Simulation summary

With LDA, we obtain for MgHg2S3 (P3m1) a unit cell volume of 145.1 Å³, a number of formula units Z of 1 and a volume per atom of 24.19 Å³.

Calculations on ScSnN2 (P4/mmm) with TM yield a unit cell volume (Z = 1) of 50.45 Å³ and a volume per atom of 12.61 Å³.